Simulation summary

We ran DFT (PBEsol) on BiCuOTe (No. 129) and found that its unit cell volume (Z = 2) is 152.1 Å³.

We ran r2SCAN+rVV10 on LiPdPaTe3 (P21/m) and found that its unit cell volume is 308.8 Å³, its number of atoms in the cell is 12 and its volume per atom is 25.73 Å³.